DFT results

r2SCAN+rVV10 gives freboldite (cobalt(II) selenide) a density of states at the Fermi level of 0.494 per eV per atom.